1. Cu₄Ge₃SiO₁₂ (Pmm2): r2SCAN+rVV10 effective hole mass for density of states calculations 5.8 m₀, effective density of states for holes at T = 300 K 3.5e+20 cm^-3, energy offset ΔE to the next same-spin valence band 0.00 eV
2. RbTaOBr₄ (C2): r2SCAN+rVV10 effective hole mass for density of states calculations 4.5 m₀, effective density of states for holes at T = 300 K 2.4e+20 cm^-3, E(VB) − E(VB−1) 0.01 eV
3. Sb₃SBr₇ (Cm): r2SCAN+rVV10 effective hole mass for density of states calculations 4.8 m₀, effective density of states for holes at T = 300 K 2.6e+20 cm^-3, E(VB) − E(VB−1) 0.12 eV
4. C11H10Cu2I2N2S (P-1): r2SCAN+rVV10 effective hole mass for density of states calculations 10 m₀, effective density of states for holes at T = 300 K 8.5e+20 cm^-3, E(VB) − E(VB−1) 0.00 eV
5. Cd(NH₂)I (Pmma): r2SCAN+rVV10 effective hole mass for density of states calculations 1.0 m₀, effective density of states for holes at T = 300 K 2.6e+19 cm^-3, E(VB) − E(VB−1) 0.48 eV
6. GeAsP (P1): r2SCAN+rVV10 effective hole mass for density of states calculations 1.3 m₀, effective density of states for holes at T = 300 K 3.5e+19 cm^-3, E(VB) − E(VB−1) 0.91 eV
7. NpOCl₂ (Immm): r2SCAN+rVV10 effective hole mass for density of states calculations 12 m₀, effective density of states for holes at T = 300 K 1e+21 cm^-3, energy offset ΔE to the next same-spin valence band 0.06 eV
8. PaS3 (P21/m): r2SCAN+rVV10 effective hole mass for density of states calculations 5.3 m₀, effective density of states for holes at T = 300 K 3.1e+20 cm^-3, E(VB) − E(VB−1) 0.11 eV
9. Al₂Se₃ (P2₁/c): r2SCAN+rVV10 effective hole mass for density of states calculations 5.6 m₀, effective density of states for holes at T = 300 K 3.3e+20 cm^-3, E(VB) − E(VB−1) 0.00 eV